First-principles data

r²SCAN+rVV10 run on Ti-Al-O glass (cation ratio Ti:Al = 65:35) (remark: a learned potential made the glass) finished: isochoric specific heat capacity from harmonic phonons at 100 K = 0.231 J/g·K, isochoric specific heat capacity from harmonic phonons at 150 K = 0.390 J/g·K, isochoric specific heat capacity from harmonic phonons at 200 K = 0.523 J/g·K, isochoric specific heat capacity from harmonic phonons at 250 K = 0.626 J/g·K, isochoric specific heat capacity from harmonic phonons at 300 K = 0.705 J/g·K, isochoric specific heat capacity from harmonic phonons at 400 K = 0.809 J/g·K
r²SCAN+rVV10 run on Bi-Zr-Ba-O glass (cation ratio Bi:Zr:Ba = 61:31:8) (remark: a learned potential made the glass; the cells have voids) finished: isochoric specific heat capacity from harmonic phonons at 500 K = 0.313 J/g·K, isochoric specific heat capacity from harmonic phonons at 600 K = 0.320 J/g·K
r²SCAN+rVV10 run on Zn-Si-W-O glass (cation ratio Zn:Si:W = 58:30:12) (remark: a learned potential made the glass) finished: isochoric specific heat capacity from harmonic phonons at 500 K = 0.583 J/g·K, isochoric specific heat capacity from harmonic phonons at 600 K = 0.608 J/g·K
r2SCAN run on glassy iron-zirconium-phosphorus (82 at.% Fe, 5 at.% Zr and 13 at.% P) (remark: a learned potential made the glass) finished: isochoric specific heat capacity from harmonic phonons at 100 K = 0.243 J/g·K, isochoric specific heat capacity from harmonic phonons at 150 K = 0.331 J/g·K, isochoric specific heat capacity from harmonic phonons at 200 K = 0.378 J/g·K, isochoric specific heat capacity from harmonic phonons at 250 K = 0.404 J/g·K, isochoric specific heat capacity from harmonic phonons at 300 K = 0.420 J/g·K, isochoric specific heat capacity from harmonic phonons at 400 K = 0.436 J/g·K
r²SCAN+rVV10 run on (Ti0.55Hf0.45)O2 glass (remark: a learned potential made the glass) finished: isochoric specific heat capacity from harmonic phonons at 500 K = 0.476 J/g·K, isochoric specific heat capacity from harmonic phonons at 600 K = 0.493 J/g·K
r²SCAN+rVV10 run on amorphous Si83Zr12La5 oxide (remark: a learned potential made the glass) finished: isochoric specific heat capacity from harmonic phonons at 500 K = 0.814 J/g·K, isochoric specific heat capacity from harmonic phonons at 600 K = 0.864 J/g·K
r²SCAN+rVV10 run on Nb-Hf-Te-O glass (cation ratio Nb:Hf:Te = 60:33:7) (remark: a learned potential made the glass) finished: isochoric specific heat capacity from harmonic phonons at 100 K = 0.162 J/g·K, isochoric specific heat capacity from harmonic phonons at 150 K = 0.241 J/g·K, isochoric specific heat capacity from harmonic phonons at 200 K = 0.303 J/g·K, isochoric specific heat capacity from harmonic phonons at 250 K = 0.348 J/g·K, isochoric specific heat capacity from harmonic phonons at 300 K = 0.383 J/g·K, isochoric specific heat capacity from harmonic phonons at 400 K = 0.427 J/g·K
r²SCAN+rVV10 run on arsenic-antimony-selenium glass (23 at.% As, 34 at.% Sb and 43 at.% Se) (remark: a learned potential made the glass) finished: isochoric specific heat capacity from harmonic phonons at 500 K = 0.266 J/g·K, isochoric specific heat capacity from harmonic phonons at 600 K = 0.267 J/g·K
r²SCAN+rVV10 run on Si12Sr11.1Al9.9Zr9.9O32N25.1 glass (remark: a learned potential made the glass) finished: isochoric specific heat capacity from harmonic phonons at 100 K = 0.203 J/g·K, isochoric specific heat capacity from harmonic phonons at 150 K = 0.308 J/g·K, isochoric specific heat capacity from harmonic phonons at 200 K = 0.393 J/g·K, isochoric specific heat capacity from harmonic phonons at 250 K = 0.462 J/g·K, isochoric specific heat capacity from harmonic phonons at 300 K = 0.516 J/g·K, isochoric specific heat capacity from harmonic phonons at 400 K = 0.590 J/g·K
r²SCAN+rVV10 run on amorphous Hf50Si45Ta5 oxide (remark: a learned potential made the glass) finished: isochoric specific heat capacity from harmonic phonons at 500 K = 0.443 J/g·K, isochoric specific heat capacity from harmonic phonons at 600 K = 0.465 J/g·K